Simulation summary

At the r²SCAN level, Ti2TaPd [P4/mmm] shows a reflectance (450 nm) of 48 %, a reflectance (550 nm) of 57 %, a reflectance (633 nm) of 63 % and a reflectance (650 nm) of 64 %.
At the r²SCAN level, the (010) Fe3NiP2 surface [Pmc2_1] shows an adsorption energy of COOH by r2SCAN of -1.58 eV, an adsorption energy of HCOO by r2SCAN of -1.97 eV and an adsorption energy of COOH less that of HCOO by r2SCAN of 0.397 eV.